First-principles data

When K₂Cd₃PbSb₄ (Cm) is calculated with r²SCAN, the formation energy is -0.32 eV atom⁻¹.
When KCrP₂Se₇ (C2) is calculated with r²SCAN, the formation energy is -0.53 eV atom⁻¹.
When AgAlCl₄ (I4̄) is calculated with r²SCAN+rVV10, the formation energy is -1.45 eV atom⁻¹.
When CuIr₃ (Pm3̄m) is calculated with PW91, the formation energy is 0.22 eV atom⁻¹.
When NbRuRhGa (P4mm) is calculated with PET-OMat-S (machine-learned potential), the formation energy is -0.43 eV atom⁻¹.
When CsTa(BO₃)₂ (R3̄m) is calculated with r²SCAN, the formation energy is -2.77 eV atom⁻¹.
When TaNbMoP₃ (P6̄) is calculated with PBE+rVV10L, the formation energy is -0.90 eV atom⁻¹.
When TaVMoO8 (Cm) is calculated with GGA-PBEsol, the formation energy is -2.39 eV atom⁻¹.